Calculated properties

[r2SCAN+U] Cl7Rb3U (Cm): total magnetic moment per atom = 0.18 μB per atom
[r2SCAN] CuGdOSe (P4/nmm): total magnetic moment per atom = 0.00 μB per atom
[r2SCAN] Ga4O5 (Pc): total magnetic moment per atom = 0.00 μB per atom
[v2-sregTM] Ca2FeIr4Ge3 (P-4m2): total magnetic moment per atom = 0.32 μB per atom